When hcp ruthenium [#194] (plane: (0 0 1), along: 1 0 0) is calculated with DFT-r2SCAN, the ideal shear strength is 19.6 GPa and the shear strain at the peak stress is 15 %.